DFT results

crystal	symmetry	functional	exfoliation energy (E_exf) [meV Å⁻²]	E_exf per atom [meV atom⁻¹]	vacuum potential jump across the isolated layer [eV]	single-layer thickness (outermost atoms, center to center) [Å]
AsP	P-3m1	r2SCAN+rVV10	15.6	80	0.47	1.30